Computed values

With r2SCAN, we obtain for NiGeTe [#29] a G of 57 GPa and an E-modulus of 142 GPa.

Calculations on Er2GaSe [Cmcm] with r²SCAN+rVV10 yield a G of 55 GPa and an E-modulus of 136 GPa.

Calculations on Bi2O2S [#58] with r²SCAN+rVV10 yield a G of 26 GPa and an E-modulus of 69 GPa.

With r2SCAN, we obtain for Fe2CoGa [#123] a G of 73.9 GPa, an E-modulus of 192 GPa, a ν of 0.30, a ρ of 8.30 g/cm³, an inverse volume compressibility of 158 GPa and an A^U of 2.2.

With r2SCAN, we obtain for LaYCo4 [Pmmm] a G of 41.7 GPa, an E-modulus of 109 GPa, a ν of 0.31, a ρ of 6.87 g/cm³, an inverse volume compressibility of 93.4 GPa and an A^U of 0.28.

Calculations on Ta4WMn [P4/mmm] with r2SCAN yield a G of 85.7 GPa, an E-modulus of 229 GPa, a ν of 0.34, a ρ of 16.3 g/cm³, an inverse volume compressibility of 233 GPa and an A^U of 0.18.

With r²SCAN+rVV10, we obtain for Y2MgCd3As2Se4 [#8] a G of 20 GPa and an E-modulus of 54 GPa.

Calculations on C15H11AgCl3N5O3 [#2] with r²SCAN+rVV10 yield a G of 7.2 GPa, an E-modulus of 19.4 GPa, a ν of 0.34, a ρ of 2.06 g/cm³, an inverse volume compressibility of 15.9 GPa and an A^U of 4.4.

With r2SCAN, we obtain for LaScGe2O7 [#14] a G of 49 GPa and an E-modulus of 128 GPa.

Calculations on SrW2O6 [#12] with r²SCAN+U yield a G of 39.6 GPa, an E-modulus of 105 GPa, a ν of 0.32, a ρ of 7.07 g/cm³, an inverse volume compressibility of 86.2 GPa and an A^U of 1.4.

With r2SCAN, we obtain for YHfB4 [#191] a G of 209 GPa, an E-modulus of 468 GPa, a ν of 0.12, a ρ of 7.88 g/cm³, an inverse volume compressibility of 207 GPa and an A^U of 0.07.

Calculations on Sr2La2Fe8Ge3Si5 [#99] with r2SCAN yield a G of 58 GPa and an E-modulus of 142 GPa.

Calculations on K4Pd2GeSi9S24 [#85] with r2SCAN yield a G of 10 GPa and an E-modulus of 24 GPa.

With r2SCAN, we obtain for Ti24W32C39 [#160] a G of 140.9 GPa and an E-modulus of 366 GPa.

Calculations on ordered AuTe0.5S0.5 [#8] with r²SCAN+rVV10 yield a G of 12.2 GPa, an E-modulus of 32.2 GPa, a ν of 0.33, a ρ of 9.52 g/cm³, an inverse volume compressibility of 24.3 GPa and an A^U of 6.6.

Calculations on Li3AlP2 [#64] with r²SCAN+rVV10 yield a G of 46 GPa and an E-modulus of 106 GPa.

With r2SCAN, we obtain for Mn2Co2NiRhGa2 [#115] a G of 85.8 GPa, an E-modulus of 222 GPa, a ν of 0.29, a ρ of 8.94 g/cm³, an inverse volume compressibility of 178 GPa and an A^U of 1.7.

With r²SCAN+U, we obtain for SrLaMnO4 [#63] a G of 69.4 GPa, an E-modulus of 180 GPa, a ν of 0.29, a ρ of 6.07 g/cm³, an inverse volume compressibility of 145 GPa and an A^U of 0.57.

Calculations on BaTb2S4 [#62] with r²SCAN+rVV10 yield a G of 35.0 GPa, an E-modulus of 88.9 GPa, a ν of 0.27, a ρ of 5.40 g/cm³, an inverse volume compressibility of 64.3 GPa and an A^U of 0.14. As measured, it has a density of 5.32 g/cm³ (CaFe2O4 type, X-ray density).

Calculations on TiSe2O5 [#15] with r²SCAN+U+rVV10 yield a G of 29.2 GPa, an E-modulus of 72.1 GPa, a ν of 0.23, a ρ of 4.28 g/cm³, an inverse volume compressibility of 34.1 GPa and an A^U of 7.8.

Calculations on SrSb2F12 [#5] with r²SCAN+rVV10 yield a G of 5.8 GPa, an E-modulus of 15.5 GPa, a ν of 0.35, a ρ of 4.16 g/cm³, an inverse volume compressibility of 16.3 GPa and an A^U of 7.2.

Calculations on NaLuTe2 [#166] with r²SCAN+rVV10 yield a G of 24 GPa and an E-modulus of 58 GPa.

Calculations on Sc4PtAu2Zn [#166] with r2SCAN yield a G of 41.7 GPa, an E-modulus of 111 GPa, a ν of 0.33, a ρ of 9.22 g/cm³, an inverse volume compressibility of 112 GPa and an A^U of 0.41.

Calculations on Ba8SrGa2 [#12] with r2SCAN yield a G of 6.6 GPa, an E-modulus of 16.6 GPa, a ν of 0.26, a ρ of 3.90 g/cm³, an inverse volume compressibility of 11.3 GPa and an A^U of 0.91.

Calculations on Sr2Pd4AsP3 [#115] with r2SCAN yield a G of 36.7 GPa, an E-modulus of 98.7 GPa, a ν of 0.35, a ρ of 6.87 g/cm³, an inverse volume compressibility of 106 GPa and an A^U of 0.13.

Calculations on KCo2S2 [#139] with r2SCAN yield a G of 30 GPa and an E-modulus of 77 GPa.

Calculations on Nb4FeSi [#124] with r2SCAN yield a G of 98.5 GPa, an E-modulus of 251 GPa, a ν of 0.28, a ρ of 7.79 g/cm³, an inverse volume compressibility of 187 GPa and an A^U of 0.02.

With r2SCAN, we obtain for Er4Ni3Ga [#25] a G of 29 GPa and an E-modulus of 77 GPa.

With r2SCAN, we obtain for Gd3BiMo6O24 [#1] a G of 30 GPa and an E-modulus of 78 GPa.

With r2SCAN, we obtain for Y3PtAu2In3 [#189] a G of 47.5 GPa, an E-modulus of 123 GPa, a ν of 0.29, a ρ of 9.88 g/cm³, an inverse volume compressibility of 99.2 GPa and an A^U of 0.64.

Calculations on Sr3PtZn3 [Imm2] with r2SCAN yield a G of 16 GPa and an E-modulus of 42 GPa.

With r²SCAN+D4, we obtain for PaGeTe [#129] a G of 41 GPa and an E-modulus of 104 GPa.